Computed values

Crystal  Symmetry  Theory  Result
AlYSe3  Pm  hybrid DFT (HSE06)  cell volume (Z = 2) 285.0 Å³
CoMo3P4  P-6m2  r²SCAN+rVV10  cell volume (Z = 1) 109.1 Å³; volume per atom 13.64 Å³
Ir2LaO6  P-31m  DFT (r2SCAN)  cell volume (Z = 1) 122.7 Å³; volume per atom 13.63 Å³
MgCd3SeTe3  Pm  DFT-PBEsol  cell volume 258.8 Å³; number of formula units Z 1
CdSb2Se4  R-3m  r²SCAN+rVV10  cell volume (hexagonal axes, 21 atoms) 545.8 Å³; volume per atom 25.99 Å³
LuSbO4  Cmmm  r²SCAN+rVV10  cell volume (Z = 2) 152.6 Å³; volume per atom 12.72 Å³
WZrN2  P-6m2  MACE-MPA-0 (machine-learned potential)  cell volume (4 atoms) 44.23 Å³
InFe7CN  F-43m  DFT-PBEsol  cell volume (Z = 4) 420.8 Å³